DFT results

1. tetragonal Ti-W-Pt-Cu compound TiWPtCu [P4mm]: DFT (r2SCAN) unit cell volume 59.13 Å³, number of formula units Z 1, volume per atom 14.78 Å³